Calculated properties

Zn₃AgK₄F₁₂ [Im-3m, cubic] by r²SCAN shifted to the HSE06 gap => refractive index n (λ → ∞) 1.64, electronic contribution to the dielectric constant 2.68, n at 589 nm 1.99, direct absorption edge (α = 1 μm⁻¹) 2.00 eV, calculated offset of the absorption onset above the band gap 0.11 eV, direct absorption edge (α = 10 μm⁻¹) 2.52 eV
ScCeSrO₄ [Cmc2₁, orthorhombic] by r²SCAN+U shifted to the HSE06 gap => refractive index n (λ → ∞) 1.92, electronic contribution to the dielectric constant 3.69, n at 589 nm 1.95, Δn (long-wavelength limit) 0.045, double refraction for 589 nm light 0.046, constringence 46
RhKO₂ [R-3m, rhombohedral] by r²SCAN shifted to the HSE06 gap => refractive index n (λ → ∞) 2.29, electronic contribution to the dielectric constant 5.24, n at 589 nm 2.39, Δn (long-wavelength limit) 0.338, double refraction for 589 nm light 0.411, constringence 16
Sr₄AsNTe [Cmcm, orthorhombic] by r²SCAN+rVV10 shifted to the HSE06 gap => refractive index n (λ → ∞) 2.53, electronic contribution to the dielectric constant 6.41, n at 589 nm 2.91, Δn (long-wavelength limit) 0.055, double refraction for 589 nm light 0.145, direct absorption edge (α = 1 μm⁻¹) 1.79 eV
Sn₂In₂O₇ [Fd-3m, cubic] by r²SCAN shifted to the HSE06 gap => refractive index n (λ → ∞) 2.04, electronic contribution to the dielectric constant 4.15, n at 589 nm 2.11, direct absorption edge (α = 1 μm⁻¹) 2.97 eV, calculated offset of the absorption onset above the band gap 0.99 eV, direct absorption edge (α = 10 μm⁻¹) 4.01 eV
olivine-type TmNaGeO₄ by r²SCAN shifted to the HSE06 gap => refractive index n (λ → ∞) 1.72, electronic contribution to the dielectric constant 2.96, n at 589 nm 1.74, Δn (long-wavelength limit) 0.027, double refraction for 589 nm light 0.028, constringence 52
CuBiP₂Se₆ [R-3, rhombohedral] by r²SCAN+rVV10 shifted to the HSE06 gap => refractive index n (λ → ∞) 3.04, electronic contribution to the dielectric constant 9.26, n at 589 nm 3.56, Δn (long-wavelength limit) 0.479, double refraction for 589 nm light 0.697, direct absorption edge (α = 1 μm⁻¹) 2.23 eV
RuMgLaSrO₆ [Pc, monoclinic] by r²SCAN shifted to the HSE06 gap => refractive index n (λ → ∞) 2.27, electronic contribution to the dielectric constant 5.14, n at 589 nm 2.42, Δn (long-wavelength limit) 0.020, double refraction for 589 nm light 0.035, constringence 7.6